Calculated properties

With r²SCAN+rVV10 shifted to the HSE06 gap, we obtain for Cl$_5$FSnTl$_2$ (#107) a long-wavelength refractive index of 1.92, an optical permittivity ε$_{opt}$ of 3.69, an index of refraction n for 589 nm light of 1.97, an optical anisotropy Δn in the long-wavelength limit of 0.001, a birefringence at 589 nm of 0.000 and an Abbe number (ν$_d$) of 30.
With r²SCAN shifted to the HSE06 gap, we obtain for BiInO3 (Pna21) a long-wavelength refractive index of 2.27, an optical permittivity ε$_{opt}$ of 5.14, an index of refraction n for 589 nm light of 2.35, an optical anisotropy Δn in the long-wavelength limit of 0.062, a birefringence at 589 nm of 0.070 and an Abbe number (ν$_d$) of 20.
Calculations on LiBe2AlTe4 (I-42m) with r²SCAN+rVV10 shifted to the HSE06 gap yield a long-wavelength refractive index of 2.54, an optical permittivity ε$_{opt}$ of 6.47, an index of refraction n for 589 nm light of 2.71, an optical anisotropy Δn in the long-wavelength limit of 0.021, a birefringence at 589 nm of 0.026 and an Abbe number (ν$_d$) of 13.
Calculations on F$_2$In$_2$O$_5$Sr$_3$ (#139) with r²SCAN shifted to the HSE06 gap yield a long-wavelength refractive index of 1.78, an optical permittivity ε$_{opt}$ of 3.17, an index of refraction n for 589 nm light of 1.81, an optical anisotropy Δn in the long-wavelength limit of 0.027, a birefringence at 589 nm of 0.031 and an Abbe number (ν$_d$) of 37.
With r²SCAN shifted to the HSE06 gap, we obtain for AlCr$_4$CuSe$_8$ (#216) a long-wavelength refractive index of 3.14, an optical permittivity ε$_{opt}$ of 9.84, an index of refraction n for 589 nm light of 4.02, an energy at which direct absorption first reaches 1 per micrometre of 1.72 eV, a calculated absorption onset relative to the band gap of 0.59 eV and an energy at which direct absorption first reaches 10 per micrometre of 1.93 eV.
With r²SCAN shifted to the HSE06 gap, we obtain for KLa5S8 (I-4) a long-wavelength refractive index of 2.54, an optical permittivity ε$_{opt}$ of 6.47, an index of refraction n for 589 nm light of 2.71, an optical anisotropy Δn in the long-wavelength limit of 0.024, a birefringence at 589 nm of 0.024 and an Abbe number (ν$_d$) of 11.
Calculations on CeHgLi$_2$Se$_4$ (#10) with r²SCAN shifted to the HSE06 gap yield a long-wavelength refractive index of 3.07, an optical permittivity ε$_{opt}$ of 9.44, an index of refraction n for 589 nm light of 3.23, an optical anisotropy Δn in the long-wavelength limit of 0.239, a birefringence at 589 nm of 0.834 and an energy at which direct absorption first reaches 1 per micrometre of 1.10 eV.
Calculations on InNb$_4$Te$_8$ (#44) with r²SCAN+rVV10 shifted to the HSE06 gap yield a long-wavelength refractive index of 4.03, an optical permittivity ε$_{opt}$ of 16.2, an index of refraction n for 589 nm light of 3.40, an optical anisotropy Δn in the long-wavelength limit of 0.244, a birefringence at 589 nm of 0.073 and an energy at which direct absorption first reaches 1 per micrometre of 0.66 eV.
Calculations on F$_6$FeFrNi (#74) with r²SCAN+U shifted to the HSE06 gap yield a long-wavelength refractive index of 1.57, an optical permittivity ε$_{opt}$ of 2.48, an index of refraction n for 589 nm light of 1.59, an optical anisotropy Δn in the long-wavelength limit of 0.028, a birefringence at 589 nm of 0.033 and an Abbe number (ν$_d$) of 39.
With r²SCAN shifted to the HSE06 gap, we obtain for Ca11AlP9 (Iba2) a long-wavelength refractive index of 2.85, an optical permittivity ε$_{opt}$ of 8.14, an index of refraction n for 589 nm light of 3.29, an optical anisotropy Δn in the long-wavelength limit of 0.070, a birefringence at 589 nm of 0.082 and an energy at which direct absorption first reaches 1 per micrometre of 2.45 eV.
With r²SCAN+rVV10 shifted to the HSE06 gap, we obtain for C$_{14}$H$_{20}$N$_6$NiS$_4$ (#2) a long-wavelength refractive index of 1.90, an optical permittivity ε$_{opt}$ of 3.60, an index of refraction n for 589 nm light of 2.06, an optical anisotropy Δn in the long-wavelength limit of 0.492, a birefringence at 589 nm of 0.719 and an energy at which direct absorption first reaches 1 per micrometre of 2.38 eV.
With r²SCAN+rVV10 shifted to the HSE06 gap, we obtain for Pb$_5$RaS$_6$ (#12) a long-wavelength refractive index of 3.22, an optical permittivity ε$_{opt}$ of 10.4, an index of refraction n for 589 nm light of 3.98, an optical anisotropy Δn in the long-wavelength limit of 0.042, a birefringence at 589 nm of 0.189 and an energy at which direct absorption first reaches 1 per micrometre of 1.85 eV.
With r²SCAN shifted to the HSE06 gap, we obtain for scheelite-type Mo$_2$NaNdO$_8$ a long-wavelength refractive index of 2.06, an optical permittivity ε$_{opt}$ of 4.25, an index of refraction n for 589 nm light of 2.11, an optical anisotropy Δn in the long-wavelength limit of 0.058, a birefringence at 589 nm of 0.063 and an Abbe number (ν$_d$) of 28.
Calculations on CsRb$_3$Se$_2$ (#26) with r²SCAN+rVV10 shifted to the HSE06 gap yield a long-wavelength refractive index of 1.93, an optical permittivity ε$_{opt}$ of 3.74, an index of refraction n for 589 nm light of 2.04, an optical anisotropy Δn in the long-wavelength limit of 0.019, a birefringence at 589 nm of 0.026 and an Abbe number (ν$_d$) of 11.
With r²SCAN+rVV10 shifted to the HSE06 gap, we obtain for Ca2AcPaP4 (P2/m) a long-wavelength refractive index of 3.41, an optical permittivity ε$_{opt}$ of 11.6, an index of refraction n for 589 nm light of 3.48, an optical anisotropy Δn in the long-wavelength limit of 0.238, a birefringence at 589 nm of 0.932 and an energy at which direct absorption first reaches 1 per micrometre of 1.02 eV.
With r²SCAN+rVV10 shifted to the HSE06 gap, we obtain for AsFSe$_2$Sr (#129) a long-wavelength refractive index of 6.48, an optical permittivity ε$_{opt}$ of 42.0, an optical anisotropy Δn in the long-wavelength limit of 4.788, a birefringence at 589 nm of 1.625, an energy at which direct absorption first reaches 1 per micrometre of 0.51 eV and a calculated absorption onset relative to the band gap of 0.00 eV.
With r²SCAN+rVV10 shifted to the HSE06 gap, we obtain for Cl$_2$Re$_3$S$_4$Tl (#2) a long-wavelength refractive index of 2.84, an optical permittivity ε$_{opt}$ of 8.07, an index of refraction n for 589 nm light of 3.12, an optical anisotropy Δn in the long-wavelength limit of 0.138, a birefringence at 589 nm of 0.206 and an energy at which direct absorption first reaches 1 per micrometre of 2.75 eV.
With r²SCAN+rVV10 shifted to the HSE06 gap, we obtain for Fr$_2$MnTe$_2$ (#72) a long-wavelength refractive index of 2.19, an optical permittivity ε$_{opt}$ of 4.78, an index of refraction n for 589 nm light of 2.36, an optical anisotropy Δn in the long-wavelength limit of 0.121, a birefringence at 589 nm of 0.173 and an Abbe number (ν$_d$) of 8.1.
With r²SCAN+rVV10 shifted to the HSE06 gap, we obtain for Cu$_2$I$_4$RbTl (#23) a long-wavelength refractive index of 2.10, an optical permittivity ε$_{opt}$ of 4.43, an index of refraction n for 589 nm light of 2.21, an optical anisotropy Δn in the long-wavelength limit of 0.063, a birefringence at 589 nm of 0.051 and an Abbe number (ν$_d$) of 14.
Calculations on Br$_8$Fe$_2$Hg (#12) with r²SCAN+U+rVV10 shifted to the HSE06 gap yield a long-wavelength refractive index of 2.10, an optical permittivity ε$_{opt}$ of 4.41, an index of refraction n for 589 nm light of 2.31, an optical anisotropy Δn in the long-wavelength limit of 0.154, a birefringence at 589 nm of 0.248 and an energy at which direct absorption first reaches 1 per micrometre of 2.57 eV.
With r²SCAN shifted to the HSE06 gap, we obtain for Li$_4$O$_5$Os (#87) a long-wavelength refractive index of 2.60, an optical permittivity ε$_{opt}$ of 6.78, an index of refraction n for 589 nm light of 2.69, an optical anisotropy Δn in the long-wavelength limit of 0.304, a birefringence at 589 nm of 1.639 and an energy at which direct absorption first reaches 1 per micrometre of 1.84 eV.
With r²SCAN+rVV10 shifted to the HSE06 gap, we obtain for Li$_3$Te$_4$U (#13) a long-wavelength refractive index of 3.31, an optical permittivity ε$_{opt}$ of 11.0, an index of refraction n for 589 nm light of 2.73, an optical anisotropy Δn in the long-wavelength limit of 0.267, a birefringence at 589 nm of 0.246 and an energy at which direct absorption first reaches 1 per micrometre of 0.91 eV.
Calculations on AgCl$_6$LiU (#163) with r²SCAN+U shifted to the HSE06 gap yield a long-wavelength refractive index of 1.84, an optical permittivity ε$_{opt}$ of 3.39, an index of refraction n for 589 nm light of 1.88, an optical anisotropy Δn in the long-wavelength limit of 0.018, a birefringence at 589 nm of 0.019 and an Abbe number (ν$_d$) of 25.
With r²SCAN+U+rVV10 shifted to the HSE06 gap, we obtain for Cl$_6$MnRb$_2$Sn (#225) a long-wavelength refractive index of 1.88, an optical permittivity ε$_{opt}$ of 3.53, an index of refraction n for 589 nm light of 1.95, an Abbe number (ν$_d$) of 16, an energy at which direct absorption first reaches 1 per micrometre of 3.60 eV and a calculated absorption onset relative to the band gap of 0.26 eV.